PET-OMAD, anharmonic (SCPH), at 300 K, on a structure that the potential relaxed and DFT didn't run on Ba3GeO5 (I4/mcm), temperature: 300 finished: volume at 300 K from SCPH with a machine-learned potential = 17.33 Å³ per atom